DFT results

Calculations on F vacancy in BaZr2F10 (C2/c) (site 8f at 0.15 0.21 0.07) with r2SCAN with HSE06 band edges yield a number of unpaired electrons (q = +1) of 0.00, a number of unpaired electrons (q = 0) of 1 and a number of unpaired electrons (q = -1) of 0.00. With r2SCAN with HSE06 band edges, we obtain for an O self-interstitial in Ag2Ta4O11 (R-3c) a number of unpaired electrons (q = +2) of 0.00, a number of unpaired electrons (q = +1) of 1, a number of unpaired electrons (q = 0) of 0.00 and a number of unpaired electrons (q = -2) of 0.00. Calculations on a N-for-S substitution in stannite Cu2ZnSnS4 with r2SCAN with HSE06 band edges (remark: further charges may be stable) yield a number of unpaired electrons (q = 0) of 1 and a number of unpaired electrons (q = -1) of 0.00. Calculations on a Cl-for-S substitution in AgCu2PS4 (Pmn2_1) (Wyckoff 4b, (x, y, z) = (0.22, 0.66, 0.63)) with r2SCAN with HSE06 band edges yield a number of unpaired electrons (q = +1) of 0.00, a number of unpaired electrons (q = 0) of 1 and a number of unpaired electrons (q = -1) of 0.00. With r2SCAN with HSE06 band edges, we obtain for Cr on V's site in AlVO4 (P-1) (site 2i at 0.48 0.2 0.38) a number of unpaired electrons (q = +1) of 0.00, a number of unpaired electrons (q = 0) of 1 and a number of unpaired electrons (q = -1) of 2. With r2SCAN with HSE06 band edges, we obtain for a vanadium antisite on the Mg site in triclinic Mg2V2O7 (Wyckoff position 2i (0.07, 0.29, 0.58)) (remark: further charges may be stable) a number of unpaired electrons (q = +3) of 0.00, a number of unpaired electrons (q = +2) of 1, a number of unpaired electrons (q = +1) of 2 and a number of unpaired electrons (q = 0) of 3. Calculations on a Mg-for-Al substitution in Al2CS (I-42d) with r2SCAN with HSE06 band edges (remark: further charges may be stable) yield a number of unpaired electrons (q = 0) of 1 and a number of unpaired electrons (q = -1) of 0.00. Calculations on a Se antisite on the Zn site in Zn3In2Se6 (R3) with r2SCAN+rVV10 with HSE06 band edges (remark: further charges may be stable) yield a number of unpaired electrons (q = +2) of 0.00, a number of unpaired electrons (q = +1) of 1, a number of unpaired electrons (q = 0) of 0.00 and a number of unpaired electrons (q = -2) of 0.00. Calculations on a Ni interstitial defect in 2H-WSe2 (P6_3/mmc) with r2SCAN+rVV10 with HSE06 band edges (remark: further charges may be stable) yield a number of unpaired electrons (q = +1) of 1 and a number of unpaired electrons (q = 0) of 0.00. Calculations on a Ni-for-Sn substitution in BeCdSn2As4 (I-4) (Wyckoff position 2d (0, 0.5, 0.75)) with r2SCAN+rVV10 with HSE06 band edges yield a number of unpaired electrons (q = 0) of 0.00 and a number of unpaired electrons (q = -2) of 2. With r2SCAN with HSE06 band edges, we obtain for O vacancy in IrP3O9 (P-1) (site 2i at 0.33 0.88 0.07) (remark: further charges may be stable) a number of unpaired electrons (q = 0) of 0.00 and a number of unpaired electrons (q = -1) of 1. With r2SCAN with HSE06 band edges, we obtain for Nb on Hf's site in cotunnite HfO2 (Pnma) (remark: further charges may be stable) a number of unpaired electrons (q = +1) of 0.00, a number of unpaired electrons (q = 0) of 1 and a number of unpaired electrons (q = -1) of 2. With r2SCAN with HSE06 band edges, we obtain for Si vacancy in orthorhombic ZnSiN2 (Pna21) (remark: further charges may be stable) a number of unpaired electrons (q = -4) of 0.00. Calculations on a Fe-for-Mg substitution in MgCd7Te8 (F-43m) with r2SCAN+rVV10 with HSE06 band edges yield a number of unpaired electrons (q = +1) of 5, a number of unpaired electrons (q = 0) of 4 and a number of unpaired electrons (q = -1) of 3. Calculations on a Li-for-Be substitution in BeAl2SiN4 (I-42m) with r2SCAN with HSE06 band edges (remark: further charges may be stable) yield a number of unpaired electrons (q = 0) of 1 and a number of unpaired electrons (q = -1) of 0.00. Calculations on a Li-for-Be substitution in MgBeO2 (Pna2_1) with r2SCAN with HSE06 band edges (remark: further charges may be stable) yield a number of unpaired electrons (q = 0) of 1 and a number of unpaired electrons (q = -1) of 0.00.